Simulation summary

Formula & Space group & Theory & Result & experiment \\
\hline
Fr2TlInBr6 & Fm-3m & r2SCAN+rVV10 & computed minimum direct band gap 2.66 eV; bandgap calculated with spin–orbit coupling (SOC) 1.87 eV; computed direct band gap with SOC 2.58 eV & - \\
tetragonal Tl2CdSnTe4 & No. 121 & r2SCAN+rVV10 & vibrational free energy at 50 K 12 meV/atom; vibrational free energy at 100 K 1 meV/atom; vibrational free energy at 200 K -38 meV/atom; vibrational free energy at 298 K -88 meV/atom; vibrational free energy at 600 K -286 meV/atom; vibrational free energy at 1000 K -609 meV/atom & - \\
Ce3AgSiS7 & P63 & DFT (r2SCAN) & largest sphere-integrated spin magnetic moment 0.99 Bohr magnetons; average spin splitting within 1 eV below the valence band maximum 0.001 eV; avg. spin splitting (CBM to CBM + 1 eV) 0.004 eV & - \\
monoclinic Rh3Zn8 & No. 12 & DFT (r2SCAN) & K0 151 GPa & - \\
hexagonal Ta4AlC3 & No. 194 & optB88-vdW & K0 236 GPa & bulk modulus = 260 GPa \\
monoclinic Ag2ZnSnS3Se & No. 8 & hybrid DFT (HSE06) & computed Eg 1.16 eV & - \\
orthorhombic YBi2WO8 & No. 65 & DFT (r2SCAN) & bare Drude plasma energy 1.68 eV; minimum principal-axis bare plasma energy ħω_p,min 1.47 eV; lowest plasmon frequency 0.93 eV; width of the transparency window above the plasmon 1.05 eV; αs (opaque sample) 78 %; visible transmittance T_vis at a film thickness of 10 nm 68 % & - \\
trigonal Nb3Te4Se2 & No. 156 & r2SCAN+rVV10 & total magnetic moment per atom 0.00 μB per atom & - \\
monoclinic germanium arsenide & No. 12 & r2SCAN+rVV10 & E_exf 19.3 meV/Å²; per-atom exfoliation energy 67 meV/atom; monolayer ionization potential 5.51 eV; depth of the monolayer conduction band minimum below the vacuum level 3.68 eV & - \\
monoclinic Na3RuBr7 & No. 8 & r2SCAN+rVV10 & mean Bader effective charge QB of Na 0.88 e; mean Bader effective charge QB of Ru 1.11 e; mean Bader effective charge QB of Br -0.53 e & - \\
hexagonal RaEuSi4N7 & No. 186 & DFT (r2SCAN) & energy above hull (E_hull) 57 meV/atom; energy of cohesion 5.57 eV per atom; crystal density 6.01 g/cm^3; energy of formation including the spin-orbit interaction -1.275 eV per atom & - \\
orthorhombic LaRh2In5 & No. 71 & DFT (r2SCAN) & imaginary part of the interband dielectric function at 3 eV 14; imaginary part of the interband dielectric function at 5 eV 9.5 & - \\